Simulation summary

Formula, Method, Remark, Result
orthorhombic BaTiO₃ (100)/tetragonal AlInAs₂ (100) [zincblende (110)] interface, r2SCAN+rVV10, -, work of separation 0.872 J m⁻²; minimum distance across the interface d_min 1.84 Å; interface dipole (ID) -0.812 eV
hexagonal WB₂ (0001)/chalcopyrite-type CuPN₂ (100) interface, r2SCAN+rVV10, this method failed a lab check: work of separation, work of separation 3.25 J m⁻²
orthorhombic As₂O₅ (100)/orthorhombic V₂MoO₈ (010) interface, r2SCAN+rVV10, -, work of separation 0.80 J m⁻²; minimum distance across the interface d_min 1.65 Å; interface dipole (ID) -0.58 eV
monoclinic ZrTe₃ (001)/cubic TaN (100) interface, r2SCAN+rVV10, -, work of separation 1.24 J m⁻²; minimum distance across the interface d_min 2.95 Å; contact potential across the interface 1.94 eV
Fm-3m CaS(100) on I4mm BaSrTi2O6(110) [perovskite (100)], r2SCAN+rVV10, -, work of separation 1.77 J m⁻²; minimum distance across the interface d_min 2.44 Å; interface dipole (ID) -0.0472 eV
rhombohedral Ag₃AsSe₃ (112̄0)/4H-CdBr₂ (0001) [4H polytype] interface, r2SCAN+rVV10, -, work of separation 0.191 J m⁻²; minimum distance across the interface d_min 3.43 Å; interface dipole (ID) 0.165 eV
P4/nmm LaCuOSe(100) on I-42m Cu2HgSiTe4(110), r2SCAN+rVV10, -, work of separation 0.69 J m⁻²; minimum distance across the interface d_min 2.30 Å; interface dipole (ID) -1.25 eV
monoclinic TaSb₂ (201̄)/cubic InAs (110) interface, r2SCAN+rVV10, this method failed a lab check: work of separation, work of separation 0.70 J m⁻²
hexagonal MoSe₂ (0001)/rhombohedral RbYS₂ (101̄4) interface, r2SCAN+rVV10, -, work of separation 0.327 J m⁻²; minimum distance across the interface d_min 3.49 Å; interface dipole (ID) 0.447 eV
Pm-3m CsBr(110) on P-4m2 InGaP2(001) [zincblende (100)], r2SCAN+rVV10, -, work of separation 0.341 J m⁻²; minimum distance across the interface d_min 2.51 Å; interface dipole (ID) -1.21 eV
Fm-3m HfN(100) on P63/mmc Ti(10-10), r2SCAN+rVV10, -, work of separation 3.54 J m⁻²; minimum distance across the interface d_min 2.17 Å; contact potential across the interface -1.76 eV
orthorhombic Ca₂SiO₄ (100)/rhombohedral TlErS₂ (0001) interface, r2SCAN+rVV10, -, work of separation 0.52 J m⁻²; minimum distance across the interface d_min 2.57 Å; interface dipole (ID) -0.86 eV